Within DFT-r2SCAN, Tl₂FePu₃O₁₂ [C2/m, No. 12] is found to have a volume of 17 Å³ per atom.
Ge on Al's site next to O on N's site in wurtzite AlN [P63mc] was studied in DFT-HSE06, where its E(+2/0) - E_VBM equals 3.06 eV, its E_CBM - E(+2/0) equals 2.53 eV, its E(0/−2) - E_VBM equals 5.36 eV and its E_CBM - E(0/−2) equals 0.24 eV.
Within r2SCAN + spin-orbit coupling, ReIn₂H₅ [I4mm, No. 107] is found to have a r2SCAN gap with SOC of 1.30 eV.
PdCu2Al4 [I4/mmm] was studied in DFT-r2SCAN, where its E_form equals -0.4 eV/atom.
NaPrS₂ [R3̄m, No. 166] was studied in DFT-r2SCAN, where its E_form equals -2.1 eV/atom.
Ba₂YAuO₆ [Fm3̄m, No. 225] was studied in DFT-r2SCAN, where its mean on-site interatomic force constant (IFC) for Ba equals 88 N/m, its mean on-site interatomic force constant (IFC) for Y equals 260 N/m, its mean on-site interatomic force constant (IFC) for Au equals 762 N/m and its mean on-site interatomic force constant (IFC) for O equals 179 N/m.
CaPdInGe [R3m] was studied in DFT-r2SCAN, where its volume equals 23 Å³ per atom.
Within DFT-HSE06, W₃Rh₅ [Amm2, No. 38] is found to have an electronic density of states near the Fermi level (within about 0.4 eV) of 0.565 states/eV per atom and a highest Γ-point phonon frequency of the simulation cell of 253.0 cm-1.
SrMgAu₂Zn₂ [P3̄m1, No. 164] was studied in DFT-r2SCAN, where its incompressibility equals 66 GPa.
Ti2Ta2In [I4/mmm] was studied in PBEsol + spin-orbit coupling, where its Δ_SC equals 0.18 meV, its relative variation of the superconducting energy gap Δ equals 60 %, its London penetration depth λ_L equals 55 nm, its superconducting coherence length equals 280 nm, its electronic specific heat coefficient γ including electron-phonon enhancement equals 17 mJ/(K² mol of formula units) and its electronic density of states N(E_F) for both spin directions equals 0.94 per eV per atom.
Ta₂MnCoRu₄ [P4/mmm, No. 123] was studied in DFT-r2SCAN, where its E(lowest collinear) − E(spin spiral) equals 0.0 meV per magnetic atom, its spin-spiral twist rate q equals 0 ° per nm, its angle away from parallel or antiparallel alignment for the spiral's nearest rotating spins equals 0.00 ° and its fraction of the spin-twist energy cost canceled by competing exchange interactions equals 60 %.
Ba₃In₂P₄ [Pnnm, No. 58] was studied in r2SCAN and r2SCAN+rVV10, where its high-frequency dielectric constant equals 8.78, its ionic permittivity equals 6.94, its optical index n equals 2.96, its refractive index anisotropy (Δn) equals 0.255, its reflectivity below the band gap equals 0.245 and its α_el equals 46.8 Å³ per formula unit.